Simulation summary

With r2SCAN+rVV10, we obtain for amorphous zinc germanium oxide (Zn0.8Ge0.2O1.2) (remark: a learned potential made the glass) a material density of 5.21 g/cm^3.
Calculations on Ru7U4Ge6 (Im-3m) with r2SCAN yield a D_calc of 12.00 g/cm^3, a ΔE vs. competing phases of -45 meV atom⁻¹, a cohesive energy of 5.83 eV per atom and a density of states at the Fermi level of 1.12 per eV per atom.
Calculations on In2Ti4C3 (P6_3/mmc) with r2SCAN+rVV10 yield a D_calc of 6.11 g/cm^3, a ΔE vs. competing phases of 21 meV atom⁻¹, a cohesive energy of 6.15 eV per atom and a density of states at the Fermi level of 0.38 per eV per atom.
Calculations on CsScSeTe (R3m) with r2SCAN yield a D_calc of 4.876 g/cm^3, an average nearest-neighbour interatomic distance of 3.029 angstrom, a lattice parameter a of 4.196 angstrom, a c-axis length of 25.77 angstrom and an average distance from the Cs site to its 6 nearest neighbors of 3.673 angstrom.
With r2SCAN, we obtain for Al2(CN2)3 (R-3c) a D_calc of 2.47 g/cm^3, a ΔE vs. competing phases of 70 meV atom⁻¹ and a cohesive energy of 5.87 eV per atom.
Calculations on orthorhombic GeS with optB86b-vdW yield a D_calc of 4.11 g/cm^3 and a ΔE vs. competing phases of 22 meV atom⁻¹. In experiments on it, the density is 4.2 g/cm³ (orthorhombic, B16 type).
With r2SCAN, we obtain for TcN2 (Pa-3) a D_calc of 7.05 g/cm^3, a cohesive energy of 4.92 eV per atom and a density of states at the Fermi level of 0.244 per eV per atom.
Calculations on beta-V2N (P-31m) with r2SCAN yield a D_calc of 6.21 g/cm^3, a cohesive energy of 5.80 eV per atom and a density of states at the Fermi level of 0.517 per eV per atom. Measurements on V2N (P-31m) find a density of 5.99 g/cm³.
Calculations on Ru5Mg2B4 (Pbam) with r2SCAN yield a D_calc of 8.06 g/cm^3, a ΔE vs. competing phases of -89 meV atom⁻¹, a cohesive energy of 5.81 eV per atom and a density of states at the Fermi level of 0.41 per eV per atom.
Calculations on Th3Sc8Cs3S16 (R-3m) with PBEsol yield a D_calc of 4.67 g/cm^3, a ΔE vs. competing phases of 47 meV atom⁻¹ and a density of states at the Fermi level of 0.41 per eV per atom.
With r2SCAN+rVV10, we obtain for Be2ZnTe3 (P3_1) a D_calc of 5.33 g/cm^3, a ΔE vs. competing phases of 10 meV atom⁻¹ and a cohesive energy of 3.30 eV per atom.
Calculations on ordered Ba0.75Sr0.25CaSn (Pm) with HSE06 yield a D_calc of 4.174 g/cm^3, an average nearest-neighbour interatomic distance of 3.360 angstrom, a lattice parameter a of 8.788 angstrom, a lattice parameter b of 5.280 angstrom, a c-axis length of 9.730 angstrom and a conventional unit-cell parameter β of 90.22 °.
With r2SCAN+rVV10, we obtain for amorphous Zr84Hf10La6 oxynitride with 8% N (remark: a learned potential made the glass) a material density of 5.89 g/cm^3.
With rVV10, we obtain for Mg6TeS5 (Cm) a D_calc of 2.341 g/cm^3, an average nearest-neighbour interatomic distance of 2.469 angstrom, a lattice parameter a of 7.371 angstrom, a lattice parameter b of 12.70 angstrom, a c-axis length of 7.057 angstrom and a conventional unit-cell parameter β of 111.3 °.
With r2SCAN, we obtain for defect chalcopyrite Ga2HgS4 (I-4) a D_calc of 4.86 g/cm^3, a ΔE vs. competing phases of -27 meV atom⁻¹ and a cohesive energy of 3.22 eV per atom. Experimentally, it has a density of 4.95 g/cm³ (direct experimental density, not x-ray).
With r2SCAN+rVV10, we obtain for NiAuO5N (P2_1/c) a D_calc of 6.52 g/cm^3, a ΔE vs. competing phases of 152 meV atom⁻¹ and a cohesive energy of 3.86 eV per atom.
With r2SCAN+rVV10, we obtain for amorphous Hf49Al29Zr22 oxynitride with 45% N (remark: a learned potential made the glass) a material density of 7.34 g/cm^3.
With r2SCAN, we obtain for AgAu2Al3In (Amm2) a D_calc of 9.303 g/cm^3, an average nearest-neighbour interatomic distance of 2.765 angstrom, a lattice parameter a of 4.266 angstrom, a lattice parameter b of 4.101 angstrom, a c-axis length of 28.47 angstrom and an average distance from the Au site to its 12 nearest neighbors of 2.897 angstrom.
Calculations on amorphous hafnium aluminum silicon oxide (Hf0.41Al0.34Si0.25O1.83) with r2SCAN+rVV10 (remark: a learned potential made the glass) yield a material density of 5.876 g/cm^3, a Young's modulus of 132.187 GPa, an average cation coordination number of 5.264, a mean bond distance of 1.930 angstrom and a formation energy of -3.344 eV per atom.
Calculations on Re4TiN3 (P-6m2) with r2SCAN yield a D_calc of 15.84 g/cm^3, a ΔE vs. competing phases of 53 meV atom⁻¹, a cohesive energy of 6.67 eV per atom and a density of states at the Fermi level of 0.23 per eV per atom.
With r2SCAN+rVV10, we obtain for Hg2SbF6 (I4/mmm) a D_calc of 6.37 g/cm^3, a ΔE vs. competing phases of 205 meV atom⁻¹, a cohesive energy of 2.90 eV per atom and a density of states at the Fermi level of 0.21 per eV per atom.
Calculations on VSb3S6 (P2_1/m) with r2SCAN+rVV10 yield a D_calc of 4.39 g/cm^3, a ΔE vs. competing phases of 20 meV atom⁻¹ and a cohesive energy of 3.72 eV per atom.
Calculations on amorphous Sn71Zn22Ga7 oxide with r2SCAN+rVV10 (remark: a learned potential made the glass) yield a material density of 6.296 g/cm^3, a Young's modulus of 122.145 GPa, an average cation coordination number of 5.456, a mean bond distance of 2.043 angstrom and a formation energy of -1.736 eV per atom.
With r2SCAN+D3(BJ), we obtain for TeSe2 (Cmmm) a D_calc of 5.370 g/cm^3, an average nearest-neighbour interatomic distance of 2.712 angstrom, a lattice parameter a of 5.319 angstrom, a lattice parameter b of 8.474 angstrom, a c-axis length of 3.918 angstrom and a minimum Te–neighbor distance d_min of 2.793 angstrom.